Computed values

| compound | symmetry | case | theory | result |
|---|---|---|---|---|
| Co-Cu compound CoCu2 | P-3m1 | -3% biaxial strain in the (0001) plane | r2SCAN meta-GGA | calculated electronic band gap 0.00 eV |
| Co-Ir compound CoIr | P2/m | - | r2SCAN meta-GGA | ΔH_f 0.05 eV atom⁻¹ |